DFT results

MgAs2Se4 (C2/m) | DFT (r2SCAN) | C46 8.3 GPa
V2LuK2RbO8 (P-3m1) | DFT (r2SCAN) | C11 127 GPa | C12 35.3 GPa | C13 22.3 GPa | C33 82.3 GPa | C44 23.0 GPa | C14 -7.0 GPa
AuSn (Pnma) | DFT (r2SCAN) | C11 121 GPa | C12 78.0 GPa | C13 67.1 GPa | C22 79.1 GPa | C23 57.7 GPa | C33 149 GPa
TiZrZn4O8 (C2/m) | DFT (r2SCAN) | C46 14.7 GPa
Zn5Rh6Ge (Cmmm) | DFT (r2SCAN) | C44 109 GPa | C55 108 GPa | C66 64.3 GPa
SnY4Te3 (Cmmm) | r²SCAN+rVV10 | C44 23.0 GPa | C55 70.2 GPa | C66 22.3 GPa
Zn2Ag2F7 (P-1) | DFT (r2SCAN) | C11 56.5 GPa | C12 23.0 GPa | C13 9.1 GPa | C22 82.5 GPa | C23 30.5 GPa | C33 45.2 GPa
Y4CaS6 (Cmcm) | DFT (r2SCAN) | C44 30.4 GPa | C55 27.0 GPa | C66 62.7 GPa
Ga2Pd6Mn (C2/m) | DFT (r2SCAN) | C46 -13.7 GPa
Ir6HfSc5 (Immm) | DFT (r2SCAN) (remark: elastically unstable) | C44 85.2 GPa | C55 -52.4 GPa | C66 84.7 GPa
La6Sb3Se2S (C2/m) | r²SCAN+rVV10 | C44 69.5 GPa | C55 28.8 GPa | C66 26.4 GPa | C15 20.5 GPa | C25 -10.7 GPa | C35 -8.0 GPa
Pt2RuHf (P4/mmm) | DFT (r2SCAN) | C11 387 GPa | C12 198 GPa | C13 181 GPa | C33 412 GPa | C44 174 GPa | C66 182 GPa